With r2SCAN+U, we obtain for Y₃MnO₆ (P1̄) a cell volume V (10 atoms) of 131.2 Å³.
Calculations on Sn₄Hg₂SeS₂Te₃ (Pm) with HSE06 yield a cell volume V of 363.8 Å³ and a number of atoms in the cell of 12.
Calculations on YTlOSe (Pmm2) with PET-MAD-S 1.6 (machine-learned potential) (remark: doubtful: it relaxed to a cell whose proportions differ from the given one's by over 8%) yield a unit-cell volume (Z = 1) of 114.1 Å³.
Calculations on LiYMgNiAl₂ (Cmcm) with PBE yield a unit-cell volume of 460.8 Å³ and a number of atoms in the cell of 24.
Calculations on MgSn₅Si₄Se₁₂ (P312) with r2SCAN+rVV10 yield a volume of the conventional unit cell of 593.1 Å³ and a number of formula units Z of 1.
With PBEsol, we obtain for LiAlSn2O6 (Pmm2) a cell volume of 121.6 Å³ and a number of atoms in the cell of 10.
With PET-MAD-S 1.6 (machine-learned potential), we obtain for Zn₄Se₃Te (P3m1) a volume of the unit cell of 193.4 Å³ and a number of formula units Z of 1.
With rev-vdW-DF2, we obtain for InB3N4 (P-6m2) a cell volume of 96.91 Å³ and a number of atoms in the cell of 8.
With vdW-DF3-opt2, we obtain for NbPt (P4/mmm) a unit cell volume (2 atoms) of 32.12 Å³.
With PBEsol, we obtain for CoPd3S4 (P42/m) a cell volume V (16 atoms) of 257.3 Å³ and a volume per atom of 16.08 Å³.
With PBE, we obtain for MnPt₆Ni₅ (P4/mmm) a unit-cell volume (Z = 1) of 163.7 Å³.
Calculations on 3R-tungsten(IV) sulfide (R3m) with GFN1-xTB (tight binding) yield a unit-cell volume (hexagonal axes) of 152.5 Å³ and a number of formula units Z of 3.